We ran PBEsol+DMFT on tetragonal WPtRu (P4/nmm, #129) (same cell size and shape as WPtCu) and found that its Sommerfeld coefficient γ is 6.045 mJ/(mol K²).
We ran PBEsol+DMFT on WNi2 (P6/mmm) and found that its Sommerfeld coefficient γ is 5.670 mJ/(mol K²).
We ran DFT-PBEsol on orthorhombic TiCoSi (Pnma, #62) and found that its lowest q = 0 optical phonon frequency ν_opt (minus sign if imaginary) is 129.9 1/cm, its direction-averaged CLTE at 300 K is 7.450 ×10⁻⁶ K⁻¹, its average Grüneisen parameter at 300 K is 1.521, its CP(T = 300 K) is 66.63 J/(mol K) and its entropy S at T = 298.15 K is 68.37 J/(mol K).
We ran DFT-r2SCAN on Ba3Zn2Sn3 (Cmcm) and found that its formation energy relative to the convex hull is 78 meV per atom, its cohesive energy Ec is 2.96 eV per atom, its electronic density of states at the Fermi level N(EF) is 0.51 per eV per atom, its γ_bare is 9.52 mJ/(mol K²), its mass per unit volume is 5.54 g cm⁻³ and its ΔEf with SOC is -0.612 eV per atom.